| Formula | Space group | Functional | Result |
|---|---|---|---|
| InAlTe3 | #194 | PBE | cell volume V (10 atoms) 323.4 Å³; volume per atom 32.34 Å³ |
| vanadium disulfide | #136 | HSE12s | cell volume (Z = 2) 100.5 Å³; volume per atom 16.75 Å³ |
| BaMg3O4 | Pm-3m | r²SCAN+D4 | unit cell volume (Z = 1) 107.4 Å³ |
| SiTi | #119 | PW91 | conventional cell volume 64.11 Å³; number of atoms in the cell 4; volume per atom 16.03 Å³ |
| Al5Si | #65 | r²SCAN | volume of the conventional unit cell 185.4 Å³; number of formula units Z 2 |
| BaNiSn3 | #107 | r²SCAN+rVV10 | volume of the conventional unit cell 252.1 Å³; number of formula units Z 2; volume per atom 25.21 Å³ |
| ordered In0.5Ga0.5AlO3 | #146 | PBE+D3(BJ) | volume of the unit cell (hexagonal axes, 30 atoms) 296.1 Å³ |
| MoCoP2 | #194 | r²SCAN | unit cell volume 104.4 Å³; number of formula units Z 2; volume per atom 13.05 Å³ |